{"formula": "hexagonal BaNPSr2", "sg": "P63/mmc", "xc": "r2SCAN with the gap of HSE06, with independent particles", "film extinction coefficient at 248 nm": 2.11, "n (film, λ = 248 nm)": 2.16}